Simulation summary

Calculations on rock-salt scandium bismuthide (Fm-3m) with PET-OMAD-S (machine-learned potential) yield a unit cell volume (Z = 4) of 209.2 Å³ and a volume per atom of 26.15 Å³. With r2SCAN+U+rVV10, we obtain for Bi2CuCoO6 (P21/c) a cell volume of 496.0 Å³ and a number of formula units Z of 4. With PBE, we obtain for GaInN2 (C2/m) a volume of the unit cell of 283.0 Å³ and a number of formula units Z of 6. Calculations on C15 ScAl2 with rVV10 yield a unit cell volume (24 atoms) of 432.7 Å³ and a volume per atom of 18.03 Å³. With r2SCAN+rVV10, we obtain for CsTlPo4 (P4/mmm) a unit cell volume of 260.0 Å³ and a number of formula units Z of 1. Calculations on ThNi4Zn (F-43m) with r2SCAN yield a volume of the unit cell (Z = 4) of 338.4 Å³. Calculations on α-Sr2VO4 (I4/mmm) with PBEsol yield a unit-cell volume of 179.5 Å³ and a number of atoms in the cell of 14. With PBE, we obtain for MnPdPtNi (Pmmm) a cell volume V (4 atoms) of 55.57 Å³. Calculations on ZrSiO (P4/nmm) with MACE-MPA-0 (machine-learned potential) yield a unit cell volume (Z = 2) of 80.08 Å³. With PBEsol, we obtain for Sr2UPbO6 (Fm-3m) a unit cell volume (Z = 4) of 687.4 Å³. Calculations on Cd2AlGaBi2Te2 (Pm) with PBEsol yield a cell volume of 262.1 Å³, a number of atoms in the cell of 8 and a volume per atom of 32.76 Å³. Calculations on TmCuAl (P-62m) with r2SCAN yield a unit cell volume (Z = 3) of 163.8 Å³. Calculations on AlPoBr (P21/c) with r2SCAN+rVV10 yield a conventional cell volume (Z = 4) of 404.3 Å³. Calculations on In2Ga3As5 (Cm) with GFN1-xTB (tight binding) yield a volume of the conventional unit cell of 491.9 Å³ and a number of atoms in the cell of 20. Calculations on MgCdTe2 (R3m) with HSE06 yield a conventional cell volume (hexagonal axes) of 413.9 Å³ and a number of formula units Z of 3. Calculations on corundum-type vanadium(III) oxide (R-3c) with r2SCAN yield a cell volume (hexagonal axes, Z = 6) of 300.1 Å³ and a volume per atom of 10.00 Å³.